First-principles data

SevenNet-l3i5 (machine-learned potential) gives HfSeO5 [Pnma] a unit cell volume of 492.4 Å³, a number of atoms in the cell of 28 and a volume per atom of 17.59 Å³. PET-OMat-S (machine-learned potential) gives V9Mo4 [R-3m] a unit cell volume (hexagonal axes) of 558.8 Å³ and a number of formula units Z of 3. SevenNet-l3i5 (machine-learned potential) predicts that Ca3PAs [Pmm2] has a unit cell volume of 163.0 Å³ and a number of formula units Z of 1. DFT (PBEsol) gives La4CoFeTi2Ge2N6 [P-4m2] a unit cell volume (16 atoms) of 243.0 Å³. PET-OMAD-S+D3(BJ) (machine-learned potential) gives 3C-gallium monophosphide a unit cell volume of 156.4 Å³, a number of formula units Z of 4 and a volume per atom of 19.55 Å³. LAK predicts that RhGd [Pm-3m] has a unit cell volume (Z = 1) of 44.16 Å³ and a volume per atom of 22.08 Å³. DFT (r2SCAN) gives InCuNi2 [I4/mmm] a unit cell volume of 103.2 Å³, a number of formula units Z of 2 and a volume per atom of 12.90 Å³. WC gives SnAu [Pm-3m] a unit cell volume of 42.68 Å³, a number of formula units Z of 1 and a volume per atom of 21.34 Å³.